Computed values

Formula	Symmetry	Method	Result
tetragonal In$_2$BAlSb$_4$	P$\bar{4}$m2	GGA-PBE	cell volume V (8 atoms) 238.8 Å³
orthorhombic Ni$_8$InAu$_3$Zn$_4$	Immm	PET-OMat-S (machine-learned potential)	volume of the conventional unit cell 427.7 Å³; number of formula units Z 2; volume per atom 13.37 Å³
monoclinic Cs$_2$BaCd$_2$O$_4$	C2/m	r2SCAN meta-GGA	volume of the conventional unit cell (Z = 2) 407.5 Å³
monoclinic Ba$_2$SrIn$_2$AsP$_3$	Cm	r2SCAN meta-GGA	cell volume 519.4 Å³; number of formula units Z 2
monoclinic Ba$_4$ScNbSe$_8$	C2/m	PET-MAD-S 1.6 (machine-learned potential)	cell volume 856.4 Å³; number of formula units Z 2
triclinic GdZr$_7$O$_{15}$F	P1	PBE0	cell volume 287.8 Å³; number of formula units Z 1
cubic Y$_4$C$_3$	I$\bar{4}$3d	r2SCANh	unit cell volume 488.0 Å³; number of atoms in the cell 28
orthorhombic Ta$_3$PbC	Cmcm	HSE06 hybrid DFT	volume of the unit cell 337.5 Å³; number of formula units Z 4
Cd2ZnS2Te	Imm2	Stillinger-Weber (force field)	unit cell volume 310.8 Å³; number of formula units Z 2; volume per atom 25.90 Å³
RbKLiTiOF5	Imm2	SevenNet-l3i5 (machine-learned potential)	cell volume V 286.8 Å³; number of atoms in the cell 20; volume per atom 14.34 Å³
orthorhombic BaCaCdAg	Amm2	r2SCAN+SOC	unit cell volume (8 atoms) 270.5 Å³
orthorhombic SrFe$_2$OS$_2$	Pmmn	r2SCAN meta-GGA	unit cell volume (Z = 2) 224.6 Å³
Sc3C4	P4/n	r2SCAN meta-GGA	unit cell volume (Z = 10) 840.0 Å³
Cs2AuCdAlSiP4	P2	r2SCANh	volume of the unit cell 280.6 Å³; number of atoms in the cell 10; volume per atom 28.06 Å³
trigonal Hf$_2$PtS$_4$Te$_2$	P3m1	vdW-DF3-opt1	volume of the unit cell (Z = 1) 207.8 Å³
rhombohedral elemental selenium (Se)	R$\bar{3}$	r2SCAN+D3	unit-cell volume (hexagonal axes, 18 atoms) 493.0 Å³
tetragonal Sc$_2$SiTe$_5$	P4/mmm	r2SCAN+rVV10	cell volume V (8 atoms) 219.8 Å³; volume per atom 27.47 Å³
cubic Dy$_2$CdTe$_4$	Fd$\bar{3}$m	r2SCAN+rVV10	unit cell volume (56 atoms) 1954 Å³
MgCuO2	P4mm	rev-vdW-DF2	unit cell volume 157.3 Å³; number of formula units Z 3
triclinic PdOsS$_3$	P$\bar{1}$	r2SCAN+rVV10	cell volume V (Z = 16) 1350 Å³
cubic Y$_2$PtCu	Fm$\bar{3}$m	GGA-PBEsol	cell volume 324.6 Å³; number of formula units Z 4
orthorhombic Na$_3$AgTe$_2$	Ibam	r2SCAN+rVV10	unit-cell volume 700.6 Å³; number of formula units Z 4; volume per atom 29.19 Å³
trigonal MgHgO$_2$	P3m1	MACE-MPA-0 (machine-learned potential)	unit cell volume 240.1 Å³; number of formula units Z 4; volume per atom 15.01 Å³
monoclinic Sr$_2$PtZn	P2$_1$/m	r2SCAN meta-GGA	unit cell volume 229.1 Å³; number of formula units Z 2